compound  symmetry  theory  result
Cu₂SnSSe₂  Cmc2₁  r²SCAN  unit cell volume 531.9 Å³; number of formula units Z 4
Al3P2As  P3m1  GGA-PBE  unit cell volume (6 atoms) 130.3 Å³
dwornikite (NiSO₄·H₂O)  -  revTPSS  unit cell volume 350.3 Å³; number of formula units Z 4
Tb₂Ir₂Ge  C2/c  r²SCAN  unit cell volume 401.8 Å³; number of formula units Z 4
SrCaZr₈(PO₄)₁₂  P1̄  r²SCAN  unit cell volume (70 atoms) 1030 Å³
TaAlB₄  P6/mmm  r²SCAN  unit cell volume (Z = 1) 52.86 Å³
In₂Ga₃BN₆  Pmm2  HSE  unit cell volume 138.2 Å³; number of formula units Z 1
Li₃Al₂GaO₆  C2/m  MACE-MPA-0 (machine-learned potential)  unit cell volume 205.9 Å³; number of formula units Z 2